First-principles data

ordered Ge0.25Sn0.625Si0.125 [Cmm2] (under biaxial strain of +3% in the (001) plane) was studied in LDA, where its lowest optical phonon frequency at Γ (imaginary shown as negative) equals 46.47 cm⁻¹.

Within r2SCAN+D3(BJ), 3R-molybdenum diselenide (+0.75% uniaxial deformation along [11-20]) is found to have a lowest optical phonon frequency at Γ (imaginary shown as negative) of 170.1 cm⁻¹.

hcp Al [P63/mmc] (+1.6% uniaxial strain along [0001], other dimensions held) was studied in SevenNet-0 (machine-learned potential), where its lowest optical phonon frequency at Γ (imaginary shown as negative) equals 114.5 cm⁻¹.

Within PET-OMat-S (machine-learned potential), CaCoCu2 [R3m] is found to have a lowest optical phonon frequency at Γ (imaginary shown as negative) of 88.79 cm⁻¹.

Within SevenNet-l3i5 (machine-learned potential), Ga4NP2Sb [R3m] (constrained to the Ga4NP2As lattice) is found to have a lowest optical phonon frequency at Γ (imaginary shown as negative) of 11.15 cm⁻¹.

MgGa2Te4 [P-42m] was studied in PBEsol+D3(BJ)-ATM, where its lowest optical phonon frequency at Γ (imaginary shown as negative) equals 47.14 cm⁻¹.

Within PET-OMat-S (machine-learned potential), ordered Sc0.5Ga0.25Al0.25N [P4mm] is found to have a lowest optical phonon frequency at Γ (imaginary shown as negative) of -116.2 cm⁻¹.

Within vdW-DF2, CuF3 (copper(III) fluoride) [R-3c] (under biaxial strain of +2.4% in the (10-10) plane) is found to have a lowest optical phonon frequency at Γ (imaginary shown as negative) of 91.66 cm⁻¹.

Within rVV10, Zr2SiAsTe2 [P-4m2] (under biaxial strain of +2.25% in the (001) plane, other dimensions fixed) is found to have a lowest optical phonon frequency at Γ (imaginary shown as negative) of 60.35 cm⁻¹.

Within PET-OMAD-S (machine-learned potential), AuGa4AlSb6 [P3m1] is found to have a lowest optical phonon frequency at Γ (imaginary shown as negative) of 17.38 cm⁻¹.

Sr2ZnO2Br2 [C2/m] (+0.5% biaxial strain in the (100) plane) was studied in r2SCAN, where its lowest optical phonon frequency at Γ (imaginary shown as negative) equals 60.09 cm⁻¹, its relative permittivity εr (electronic contribution, averaged over directions) equals 3.487 and its long-wavelength refractive index n∞ averaged over polarisation directions equals 1.867.

ordered In0.5Al0.5Cl3 [C2] (under biaxial strain of +1% in the (001) plane, other dimensions fixed) was studied in PET-MAD-S 1.6+D3(BJ) (machine-learned potential), where its lowest optical phonon frequency at Γ (imaginary shown as negative) equals 82.89 cm⁻¹.

In the lab, unstrained Ca2SiO4 (larnite) shows a refractive index of 1.715 (at 589 nm, single tabulated value). Within PBEsol, K2NiF4-type C2S [I4/mmm] (under biaxial strain of +1% in the (100) plane) is found to have a lowest optical phonon frequency at Γ (imaginary shown as negative) of 187.3 cm⁻¹, a relative permittivity εr (electronic contribution, averaged over directions) of 3.800 and a long-wavelength refractive index n∞ averaged over polarisation directions of 1.949.

NaFeS3 [R-3] was studied in r2SCAN, where its lowest optical phonon frequency at Γ (imaginary shown as negative) equals 77.28 cm⁻¹.

Cu2HgSnTe4 [I-42m] (strained +0.75% in shear between [110] and [001]) was studied in PBEsol, where its lowest optical phonon frequency at Γ (imaginary shown as negative) equals 36.18 cm⁻¹.

Within PBEsol, Au3Sn2Ge2 [C2/m] (remark: doubtful: it relaxed to a cell whose proportions differ from the given one's by over 8%) is found to have a lowest optical phonon frequency at Γ (imaginary shown as negative) of 23.50 cm⁻¹.